Computed values

Crystal  Space group  Functional  Result
Ta₂MoSi₆  C222  PET-OMat-S (machine-learned potential)  volume of the unit cell (18 atoms) 257.3 Å³
MgHf2N3  Pnma  DFT (r2SCAN)  volume of the unit cell 268.8 Å³; number of atoms in the cell 24; volume per atom 11.20 Å³
Cd₂Al₄Se₃S₅  Cm  DFT (LDA)  volume of the unit cell 559.7 Å³; number of formula units Z 2
Ti4Au2AlN2  P63/mmc  DFT (r2SCAN)  volume of the unit cell 247.3 Å³; number of atoms in the cell 18